CaMg2Ga2N4 (space group Cm, No. 8) by r2SCAN (remark: without LO-TO splitting) → top zone-centre optical mode 750 cm^-1